r2SCAN predicts that Mn3CoSi4 in No. 146 has a cell volume V (hexagonal axes, 24 atoms) of 275.8 Å³.

r2SCAN+rVV10 gives ZnAlSbTe in No. 160 a cell volume V (hexagonal axes) of 688.8 Å³ and a number of formula units Z of 6.